{"compound": "yttrium palladium antimonide (Y2Pd6Sb3)", "space_group": "P-62m, #189", "method": "r²SCAN+SOC", "volume of the conventional unit cell (Z = 1) [Å³]": 226.1, "volume per atom [Å³]": 20.56}